crystal	space group	theory	result
TlMoBr4	C2	rev-vdW-DF2	volume of the conventional unit cell 708.7 Å³; number of formula units Z 4
AlB2-type TaB2	-	PET-OMat-S (machine-learned potential)	unit cell volume (3 atoms) 27.66 Å³
In2Ag2STe3	C2, monoclinic	HSE06	unit cell volume (16 atoms) 505.4 Å³; volume per atom 31.58 Å³
BaCdPb	P-6m2	r2SCAN	conventional cell volume 324.4 Å³; number of atoms in the cell 9
MgZrB2O6	R-3, rhombohedral	r2SCAN	cell volume V (hexagonal axes) 296.7 Å³; number of formula units Z 3; volume per atom 9.890 Å³
Hf2TaZr3GaBi2	Amm2	MACE-MPA-0 (machine-learned potential)	unit cell volume 392.4 Å³; number of formula units Z 2
AlBN2	P-3m1, trigonal	r2SCAN+rVV10	volume of the conventional unit cell (Z = 2) 86.80 Å³
Sc2Cu2Sr3O5S2	I4/mmm, tetragonal	BEEF-vdW	unit-cell volume 445.5 Å³; number of atoms in the cell 28
CdZn3Se4O12	P-1, triclinic	LDA	unit cell volume 224.4 Å³; number of atoms in the cell 20
PbGe4Se3Te2	I4mm	PBEsol	volume of the unit cell (Z = 2) 509.6 Å³; volume per atom 25.48 Å³
ZnZrSb2	Amm2, orthorhombic	r2SCAN	unit cell volume (8 atoms) 179.9 Å³
ordered Sn0.25Ge0.75	R3m, rhombohedral	PET-OMat-S (machine-learned potential)	volume of the conventional unit cell (hexagonal axes, 12 atoms) 324.9 Å³
ZnSnSSe	P3m1, trigonal	LDA	conventional cell volume (Z = 2) 192.3 Å³
Nb6HgIn	Pm-3	r2SCAN	cell volume (Z = 1) 147.9 Å³
AlGaCuNi	F-43m, cubic	GAM	unit cell volume (16 atoms) 204.7 Å³
A15 V3As	Pm-3n	PBEsol	cell volume (Z = 2) 102.0 Å³; volume per atom 12.75 Å³